Simulation summary

With r2SCAN+rVV10 shifted to the HSE06 gap, we obtain for C₆H₆BrCdNO₃ in #2 a photon energy at which the direct absorption coefficient reaches 1 μm⁻¹ of 4.85 eV, a computed optical absorption onset relative to E_g of 0.13 eV, a photon energy at which the direct absorption coefficient reaches 10 μm⁻¹ of 5.14 eV, an optical absorption coefficient for vertical transitions at a wavelength of 589 nm of 0.00 per μm and a photovoltaic efficiency limit of a 0.5 μm film from direct optical transitions of 0.0 %. Calculations on TaFe₅Al₄ in #123 with r2SCAN meta-GGA yield a formation energy of -0.2 eV/atom.